rVV10 run on La3HF2Cl6 (space group Cm) finished: unit cell volume (Z = 2) = 566.7 Å³, volume per atom = 23.61 Å³
PET-OMat-S (machine-learned potential) run on Zr₅Ga (space group Cmmm, #65) finished: volume of the conventional unit cell (Z = 2) = 259.1 Å³, volume per atom = 21.59 Å³
HSE06 hybrid DFT run on Li₂O (space group Fm-3m, #225) finished: cell volume (12 atoms) = 95.28 Å³, volume per atom = 7.940 Å³
r2SCAN meta-GGA run on K₂Ag₂GeSe₄ (space group C2/c, #15) finished: cell volume = 1005 Å³, number of formula units Z = 4
r2SCAN0 run on Sr₂₃ScZr₄O₃₂ (space group Cmmm, #65) finished: unit cell volume = 2033 Å³, number of atoms in the cell = 120
r2SCAN meta-GGA run on Ta₂S₃ (space group P2₁/m, #11) finished: unit cell volume (Z = 2) = 178.4 Å³, volume per atom = 17.84 Å³
r2SCAN meta-GGA run on Fe₂SiO₄ (space group Pnma, #62) finished: cell volume V = 304.1 Å³, number of formula units Z = 4
r2SCAN meta-GGA run on VNiSi (space group Pnma, #62) finished: unit cell volume (Z = 4) = 143.5 Å³
DFT (PBE) run on Ni₃Cu₅In₄ (space group P6₃/mmc, #194) finished: unit-cell volume = 355.0 Å³, number of formula units Z = 2
WC run on MgSn₂PbTe₄ (space group P2/m, #10) finished: cell volume (Z = 1) = 248.0 Å³
DFT (PBEsol) run on MgHfP₂ (space group R-3m, #166) finished: cell volume (hexagonal axes) = 219.1 Å³, number of atoms in the cell = 12
PET-MAD-S 1.6 (machine-learned potential) run on Hg₄Zn₂S₃Te₃ (space group P3m1, #156) finished: unit cell volume = 339.9 Å³, number of atoms in the cell = 12
DFT (PBEsol) run on CdS (space group Cmc2₁, #36) finished: conventional cell volume (8 atoms) = 198.5 Å³
r2SCAN+rVV10 run on CuC₈ (space group Pmmm, #47) finished: volume of the conventional unit cell (Z = 1) = 81.54 Å³
WC run on InGaAl2Se6 (space group R3) finished: unit cell volume (hexagonal axes) = 669.0 Å³, number of formula units Z = 3, volume per atom = 22.30 Å³
r2SCAN meta-GGA run on cubic Laves phase Au₂Pb finished: cell volume (Z = 8) = 521.8 Å³
PET-OMAD-S (machine-learned potential) run on IrGe (space group P6₃/mmc, #194) finished: cell volume = 63.82 Å³, number of formula units Z = 2
r2SCAN meta-GGA run on Mg₂Cd₂TeSe₃ (space group Cm, #8) finished: unit cell volume (32 atoms) = 932.5 Å³
r2SCAN meta-GGA run on CaCuSi₂ (space group P2₁/m, #11) finished: volume of the unit cell = 141.0 Å³, number of formula units Z = 2, volume per atom = 17.62 Å³
rev-vdW-DF2 run on AlSCl (space group R3m, #160) finished: cell volume V (hexagonal axes, 9 atoms) = 207.8 Å³, volume per atom = 23.09 Å³
DFT (PBEsol) run on TiHf₂NbC₄ (space group C2/m, #12) finished: unit cell volume = 181.3 Å³, number of formula units Z = 2
r2SCAN meta-GGA run on Mo₃Al₂Ge₄ (space group C2, #5) finished: cell volume V = 268.9 Å³, number of formula units Z = 2
DFT-LDA run on 1T-PtSe2 (space group P-3m1) finished: cell volume V (Z = 1) = 57.63 Å³
DFT (PBEsol) run on In₂AlGaSe₄ (space group P1, #1) finished: cell volume V (8 atoms) = 206.6 Å³
DFT-LDA run on GaSc3N4 (space group Imm2) finished: unit cell volume = 198.6 Å³, number of atoms in the cell = 16
SCAN0 run on NaKSe (space group R-3m, #166) finished: cell volume (hexagonal axes) = 610.6 Å³, number of formula units Z = 6
DFT (PBE) run on Mg₂ZnO₃ (space group P-3m1, #164) finished: unit cell volume (Z = 1) = 59.42 Å³, volume per atom = 9.904 Å³
r2SCAN+SOC run on Pd₂Au (space group Immm, #71) finished: unit cell volume = 94.14 Å³, number of formula units Z = 2, volume per atom = 15.69 Å³
SCAN+rVV10 run on SbPS (space group P4/nmm, #129) finished: cell volume V = 119.2 Å³, number of atoms in the cell = 6
DFT (PBEsol) run on CdMg₃ZnS₂Te₃ (space group Cm, #8) finished: volume of the conventional unit cell = 556.7 Å³, number of formula units Z = 2
DFT-LDA run on monoclinic InSe finished: unit-cell volume = 197.3 Å³, number of atoms in the cell = 8
LAK run on CaMgTe₄ (space group P2₁/c, #14) finished: cell volume V (Z = 2) = 410.7 Å³